Calculated properties

Q: What does r2SCAN meta-GGA give for HfZr5Ni3 in Fmmm?
A: The spin polarisation of the current, negative for the minority spin is 0.00 %, the lowest plasma frequency of any direction is 2.28 eV, the highest plasma frequency of any direction is 2.76 eV, the resistivity times mean free path is 19.0 10⁻¹⁶ Ω m², the resistivity times mean free path, along the best axis is 15.7 10⁻¹⁶ Ω m² and the resistivity times mean free path, along the worst axis is 22.1 10⁻¹⁶ Ω m².

Q: What does r2SCAN meta-GGA give for trigonal Cu₅Te₄ in P3m1?
A: The spin polarisation of the current, negative for the minority spin is 0.00 %, the lowest plasma frequency of any direction is 1.91 eV, the highest plasma frequency of any direction is 3.30 eV, the resistivity times mean free path is 32.8 10⁻¹⁶ Ω m², the resistivity times mean free path, along the best axis is 26.0 10⁻¹⁶ Ω m² and the resistivity times mean free path, along the worst axis is 68.5 10⁻¹⁶ Ω m².

Q: What does r2SCAN meta-GGA give for monoclinic Cu₂Te in C2/m?
A: The spin polarisation of the current, negative for the minority spin is 0.00 %, the lowest plasma frequency of any direction is 1.60 eV, the highest plasma frequency of any direction is 4.21 eV, the resistivity times mean free path is 29.7 10⁻¹⁶ Ω m², the resistivity times mean free path, along the best axis is 17.7 10⁻¹⁶ Ω m² and the resistivity times mean free path, along the worst axis is 101.5 10⁻¹⁶ Ω m².

Q: What does r2SCAN meta-GGA give for AuCu3-type ScIn3 in Pm-3m?
A: The spin polarisation of the current, negative for the minority spin is 0.00 %, the lowest plasma frequency of any direction is 6.17 eV, the highest plasma frequency of any direction is 6.17 eV, the resistivity times mean free path is 11.4 10⁻¹⁶ Ω m², the resistivity times mean free path, along the best axis is 11.4 10⁻¹⁶ Ω m² and the resistivity times mean free path, along the worst axis is 11.4 10⁻¹⁶ Ω m².